At the HSE06 level, rhombohedral PuCe₃O₈ (R3̄m, #166) shows a calculated energy gap of 2.5 eV.